Co₄Ta₂O₉ (space group P3̄c1) by Boltzmann equation in r²SCAN+U+rVV10 → proportion of κ_lat due to intermode phonon tunnelling at 300 K (Boltzmann transport, r²SCAN+U) 8.94 %, mean relative phonon linewidth at 300 K (BTE, r2SCAN+U) 2.65 %
Y3VO6 (space group R-3) by Boltzmann equation in r²SCAN+U → proportion of κ_lat due to intermode phonon tunnelling at 300 K (Boltzmann transport, r²SCAN+U) 13.78 %, mean relative phonon linewidth at 300 K (BTE, r2SCAN+U) 2.75 %